formula & space group & system & theory & remark & result \\
\hline
InN2Y3 & P63/mmc, hexagonal & - & DFT-r2SCAN & - & electrons per atom (filled shells, N 2p) 4.1; band centre from the Fermi level (filled shells, N 2p) -3.54 eV \\
C10H18CaO5 & P-1, triclinic & hole-type charge carriers & r2SCAN + spin-orbit coupling & The holes are so heavy that they may hop rather than move in bands, which the calculation assumes & highest power factor over relaxation time (300 K) 3.1 ×10¹⁰ W/(m K² s) \\
Cu2Zn(PO4)(OH)3·2H2O & P21/c, monoclinic & - & DFT-r2SCAN & - & mean electron effective mass 12.00 m_e \\
Cu5Pt2 & C2/c, monoclinic & - & DFT-r2SCAN & - & states at the Fermi level per eV per atom of its element (Pt 5d) 0.33; states at the Fermi level per eV per atom of its element (Cu 3d) 0.13 \\
Fe2MgO4 & R-3m, rhombohedral & - & r2SCAN+U & - & calculated band gap 2.2 eV \\
BaLa2Co & R3m & - & DFT-r2SCAN & - & volume 37 Å³/atom \\
RbKCaF4 & I4mm & - & DFT-r2SCAN & - & volume 19 Å³/atom \\
C7H4N2O2 & P212121, orthorhombic & - & r2SCAN+rVV10 & - & electrons per atom (filled shells, N 2p) 2.5; band centre from the valence band top (filled shells, N 2p) -5.04 eV \\
HfS2/MoSeS van der Waals heterostructure & - & - & HSE06 with r2SCAN's spin-orbit shift & - & calculated lower sheet's gap 1.94 eV; calculated upper sheet's gap 2.01 eV \\
AuRbSe2 & Cmcm, orthorhombic & - & r2SCAN+rVV10 shifted to the HSE06 gap & - & calculated onset above band gap 0.56 eV; onset of direct absorption at 10 per μm 2.76 eV; direct absorption at 589 nm 0.83 per μm; efficiency of an ideal solar cell 0.5 μm thick by direct absorption 16.6 % \\
Mn5TiV4 & P4/mmm, tetragonal & - & DFT-r2SCAN & - & interband ε2 (3 eV) 22; interband ε2 (5 eV) 9.7 \\
AlLa5Zn4 & P4/mmm, tetragonal & - & DFT-r2SCAN & - & elastic constant (C11) 70.4 GPa; elastic constant (C12) 37.4 GPa; elastic constant (C13) 38.8 GPa; elastic constant (C33) 69.5 GPa; elastic constant (C44) 36.2 GPa; elastic constant (C66) 38.9 GPa \\
Ca3MgN6U2 & C2/m, monoclinic & - & r2SCAN shifted to the HSE06 gap & - & calculated onset above band gap 0.12 eV; onset of direct absorption at 10 per μm 3.91 eV; direct absorption at 589 nm 0.00 per μm; efficiency of an ideal solar cell 0.5 μm thick by direct absorption 14.1 % \\
O2Ti-II & - & biaxially strained by -1.5% in the (001) plane & DFT (LDA) & - & energy relative to the unstrained cell 5.565 meV/atom; mean in-plane stress, positive in tension -6.130 GPa \\
MnFeBr6 & C2/c & - & r2SCAN + spin-orbit coupling & - & magnetic anisotropy constant 0.56 MJ/m³; magnetic anisotropy energy 0.39 meV per magnetic atom \\
RhS5Y6 & C2/m, monoclinic & - & DFT-r2SCAN & - & elastic constant (C11) 148 GPa; elastic constant (C12) 48.6 GPa; elastic constant (C13) 58.6 GPa; elastic constant (C22) 147 GPa; elastic constant (C23) 58.8 GPa; elastic constant (C33) 138 GPa \\
Nb4CrMoB4 & P4/m & - & DFT-HSE06 & - & density of states within about 0.2 eV of the Fermi level 0.248 states/eV per atom \\
Al8Ir4Sc3 & Fm-3m, cubic & - & DFT-r2SCAN & - & nearest neighbours (Ir–Al) 2.52 Å; nearest neighbours (Sc–Ir) 2.60 Å \\
F8K2Ni3 & C2/m, monoclinic & calculated at 300 K & r2SCAN+U & - & frequency below which heat is carried (50%) 48 cm-1; frequency below which heat is carried (90%) 134 cm-1 \\
HoRh(111) [Pm-3m] grown on SnF4(001) [I4/mmm] & - & - & r2SCAN+rVV10 & this method failed a lab check: work of separation & work of separation 4.56 J/m² \\
InSiCN & P3m1 & - & DFT-PBEsol & - & volume 13 Å³/atom \\
RbLi6(BO3)2F & Pnma & - & DFT-r2SCAN & - & rms displacement at 298 K (F, a) 0.139 Å; rms displacement at 298 K (F, b) 0.097 Å; rms displacement at 298 K (F, c) 0.183 Å \\
CH6BF4N3 & R3m, rhombohedral & under an applied pressure of 1 GPa & r2SCAN+D3(BJ) & - & mean electron effective mass 2.23 m_e \\
AgS2Y & C2/m, monoclinic & neutral V_S (site 2 of 2), 32-atom host supercell & DFT-PBEsol & - & calculated widest gap near the Fermi level 1.550 eV; calculated gap between filled and empty levels 1.550 eV \\
InIr5Ta4 & Pmmm, orthorhombic & - & DFT-r2SCAN & - & colour CIELAB (L*) 77; colour CIELAB (a*) -2; colour CIELAB (b*) -2; colour CIELAB (C*) 3 \\
BiNiO3(01-12) surface & R3, rhombohedral & - & DFT-r2SCAN & - & surface energy 0.8 J/m2 \\
Au2LaZn3 & P6/mmm, hexagonal & - & DFT-r2SCAN & - & mean Bader charge (La) 1.55 e; mean Bader charge (Au) -0.91 e; mean Bader charge (Zn) 0.09 e \\
CuLaSe3Sr & Pnma, orthorhombic & - & r2SCAN+rVV10 & - & field gradient Vzz (Sr) -2.46 ×10²¹ V/m²; field gradient's asymmetry (Sr) 0.40; quadrupole coupling size (Sr) 18.1 MHz; highest NQR line (Sr) 2.98 MHz; field gradient Vzz (La) 6.37 ×10²¹ V/m²; field gradient's asymmetry (La) 0.25 \\
MgCu2/AlSb(001) metal-semiconductor junction & - & - & r2SCAN with HSE06 band edges & this method failed its lab check & electron barrier 0.76 eV; hole barrier 0.81 eV \\
Ca2O4Zr & Pbam, orthorhombic & Ca_Zr, under the most favorable growth conditions for the defect & r2SCAN with HSE06 band edges & further charges may be stable & formation energy with Fermi level at valence band top (charge -1) 3.85 eV; formation energy with Fermi level at valence band top (charge -2) 5.56 eV \\
rock-salt HfN & Fm-3m & Mn substituting for Hf, 3.7% Mn & DFT-PBEsol & - & lattice constant a 4.497 Å; mean distance from the doped site to its 6 nearest neighbours 2.274 Å; change in volume per atom -0.306 % \\
AgIr2La2 & Immm, orthorhombic & - & DFT-r2SCAN & - & colour CIELAB (L*) 74; colour CIELAB (a*) 1; colour CIELAB (b*) 0.00; colour CIELAB (C*) 1 \\